Computed values

V10Ge6B (space group P-31m) / DFT (r2SCAN) / second-order elastic constant C11 347 GPa / second-order elastic constant C13 78.0 GPa / second-order elastic constant C33 344 GPa / second-order elastic constant C44 113 GPa / second-order elastic constant C15 16.8 GPa
CaZnO2 (space group Pnma) / DFT (r2SCAN) / second-order elastic constant C44 59.8 GPa / second-order elastic constant C55 38.7 GPa / second-order elastic constant C66 62.1 GPa
YSc2ZrS4 (space group P2/m) / DFT (r2SCAN) / second-order elastic constant C46 41.4 GPa
LiW6CCl18 (space group P1) / r²SCAN+U / second-order elastic constant C24 0.8 GPa / second-order elastic constant C25 -0.1 GPa / second-order elastic constant C26 -0.3 GPa / second-order elastic constant C34 0.5 GPa / second-order elastic constant C35 -1.0 GPa / second-order elastic constant C36 -0.2 GPa